DFT results

* ordered Ba0.8Ca0.2Po (space group R-3m): r2SCAN+rVV10 unit-cell volume (hexagonal axes) 1298 Å³, number of atoms in the cell 30, volume per atom 43.27 Å³
* rhombohedral CsGeI3: RPBE (remark: it relaxed far from the starting structure) unit-cell volume (hexagonal axes, Z = 3) 910.3 Å³
* KYSe2 (space group Fd-3m): r2SCAN meta-GGA unit-cell volume (64 atoms) 1835 Å³
* Be2ZnCd2SSe4 (space group Cm): HSE06 hybrid DFT unit-cell volume (20 atoms) 437.6 Å³